Calculated properties

Compound  Space group  System  Functional  Remark  Result
monoclinic BiAg₃Te₄  C2/m  -  r2SCAN+rVV10  -  calculated bandgap energy 0.0 eV
rhombohedral K₃B₆O₁₀Cl  R3m  mobile electrons  r2SCAN with spin–orbit coupling  -  maximum power factor per unit relaxation time (PF/τ) at 300 K 3.1 ×10¹⁰ W/(m K² s); maximum power factor per unit relaxation time (PF/τ) at 600 K 8.4 ×10¹⁰ W/(m K² s); maximum power factor per unit relaxation time (PF/τ) at 900 K 15 ×10¹⁰ W/(m K² s)
monoclinic ZnLi₂GeO₄  Pc  -  DFT (r2SCAN)  -  calculated smallest direct band-gap energy E_g,dir 3.85 eV
trigonal Zn₂TeSe  P3m1  -  HSE06 with spin–orbit coupling  -  intrinsic Seebeck coefficient at 600 K with DOS scattering -941 μV K⁻¹; intrinsic Seebeck coefficient at 900 K with DOS scattering -658 μV K⁻¹
hexagonal Ni₆CaP₄  P6̄m2  -  DFT (r2SCAN)  -  absorption cross section per unit volume of a small sphere in water from 400 to 700 nm 18 μm²/μm³; absorption cross section per unit volume of a small sphere in water from 700 to 1350 nm 7.2 μm²/μm³
antiperovskite RhFe₃N  -  (2 1 0) facet  DFT (r2SCAN)  -  surface formation energy 2.0 J m⁻²
monoclinic NpCuAg₂O₆  C2/m  -  DFT (r2SCAN)  -  ΔE_f -1.4 eV atom⁻¹
PdBrCl  P21/c  -  hybrid DFT (HSE06)  -  calculated bandgap energy 2.2 eV
triclinic BaPF₇  P1̄  -  DFT (r2SCAN)  -  mean atomic volume 13 Å3/atom
Sr5CaMg2Ag4  I4/mmm  on the lattice of BaSr5Mg2Ag4  DFT (r2SCAN)  -  lowest q = 0 optical phonon frequency ν_opt (minus sign if imaginary) 34.64 cm⁻¹
monoclinic GeVO₂  C2/m  -  r2SCAN+U  -  site magnetic moment (max.) 1.48 μ_B; μ_0M 0.00 T; magnitude of the spin polarisation of the Fermi-level density of states 0.00 %; energy of the lowest non-ferromagnetic order relative to the ferromagnetic state -46 meV per magnetic atom
BaSr5Au3  P2/m  -  DFT (r2SCAN)  -  bare plasma frequency ω_pl 2.45 eV; Fermi velocity v_F (rms) 4.07 ×10⁵ m/s; ρλ 35.4 ×10⁻¹⁶ Ω m²; lowest free-carrier plasma energy 2.16 eV; largest principal plasma frequency 2.73 eV; resistivity–mean free path product along the best axis 30.2 ×10⁻¹⁶ Ω m²
ReBr3  R-3m  -  r2SCAN+rVV10  -  centroid of the Re-projected phonon DOS 176 cm⁻¹; centroid of the Br-projected phonon DOS 135 cm⁻¹
tetragonal GaCd₂AuTe₄  I4̄2m  -  hybrid DFT (HSE06)  -  mean atomic volume 33 Å3/atom
KNdTe2  R-3m  electrons  r2SCAN with spin–orbit coupling  -  S (300 K, doping 1e+18 cm⁻³) -526 μV K⁻¹; S (300 K, doping 1e+19 cm⁻³) -330 μV K⁻¹; S (300 K, doping 1e+20 cm⁻³) -150 μV K⁻¹; S (300 K, doping 1e+21 cm⁻³) -43 μV K⁻¹
hexagonal CuPd₃SrB  P6/mmm  -  DFT (r2SCAN)  -  (ρλ)_max (worst transport axis) 45.8 ×10⁻¹⁶ Ω m²
Zr4Ru3Pd  Pmmm  -  DFT (r2SCAN)  -  real part of the dielectric function at 633 nm 1.1; ε″(633 nm) 19
tetragonal Tm₄Na₅Si₄O₁₆F  I4̄  -  r2SCAN shifted to the HSE06 gap  -  RI (long-wavelength limit) 1.69; high-frequency dielectric constant ε_∞ 2.85; n(589 nm) 1.70; static electronic birefringence 0.006; Δn(589 nm) 0.005; Abbe number 66
rhombohedral Zn₃Hg₄Se₂Te₅  R3m  (112̄0) in-plane biaxial strain of +1.6%  DFT (PBEsol)  -  mean atomic volume 30 Å3/atom
orthorhombic Sr₂Ba₂Se₃Te  Pmmm  (001) in-plane biaxial strain of +2%  sX-LDA  -  calculated bandgap energy 2.3 eV
trigonal ZrNbCSn  P3̄m1  -  PET-MAD-S 1.6 (machine-learned potential)  -  lowest q = 0 optical phonon frequency ν_opt (minus sign if imaginary) 59.78 cm⁻¹
orthorhombic BiK₂F₅  Pnma  -  DFT (r2SCAN)  -  2p orbital population per F atom (occupied states) 5.7; occupied F 2p band center relative to the valence band maximum -2.38 eV
monoclinic GaPdSr₂N  P2₁/m  -  DFT (r2SCAN)  -  2p orbital population per N atom (occupied states) 4.6; band center ε_2p − E_F of occupied N states -2.71 eV
cubic SrTl(100) on orthorhombic PtO₂(110)  -  -  r2SCAN+rVV10 with HSE06 band edges  this method failed a lab check: a barrier's change between two metals on one substrate  φ_Bn 0.979 eV; φ_Bp 1.13 eV
rhombohedral Sr₃In₂Se₆O₁₈  R3̄c  -  DFT (r2SCAN)  -  2p orbital population per O atom (occupied states) 4.9; occupied O 2p band center relative to the valence band maximum -2.42 eV
FeC4O4·2H2O  R-3  -  hybrid DFT (HSE06)  -  size of the largest magnetic moment inside any iron atomic sphere 3.50 μ_B
orthorhombic Ru₅V₂Ge  Pbam  -  DFT (r2SCAN)  -  NN Ru–Ge separation 2.48 angstrom; NN V–Ru separation 2.48 angstrom
monoclinic Sn₅O₆  P2₁/c  -  r2SCAN+rVV10  -  lattice vibrational free energy at 50 K 55 meV atom⁻¹; lattice vibrational free energy at 100 K 52 meV atom⁻¹; lattice vibrational free energy at 200 K 38 meV atom⁻¹; lattice vibrational free energy at 298 K 16 meV atom⁻¹; lattice vibrational free energy at 600 K -91 meV atom⁻¹; lattice vibrational free energy at 1000 K -288 meV atom⁻¹
MgB2S4O16  C2/c  (11-1) surface, ending in O over O, O, S and MgO, from the bulk band edges  hybrid DFT (HSE06)  -  conduction band minimum below the vacuum level 2.4 eV
SrHfP2O8  C2/m  neutral O interstitial, 36-atom cell  AM05  -  calculated largest spacing between adjacent energy levels near the Fermi level 3.932 eV; calculated energy separation between the highest filled and lowest empty states 3.932 eV
tetragonal SnAl₄Au₃Y₂  P4̄m2  -  DFT (r2SCAN)  -  NN Au–Al separation 2.41 angstrom; NN Al–Sn separation 2.70 angstrom; NN Y–Al separation 3.25 angstrom
Zn2InTaN4  Pmn21  -  DFT (r2SCAN)  -  lattice vibrational free energy at 50 K 66 meV atom⁻¹; lattice vibrational free energy at 100 K 64 meV atom⁻¹; lattice vibrational free energy at 200 K 53 meV atom⁻¹; lattice vibrational free energy at 298 K 34 meV atom⁻¹; lattice vibrational free energy at 600 K -58 meV atom⁻¹; lattice vibrational free energy at 1000 K -235 meV atom⁻¹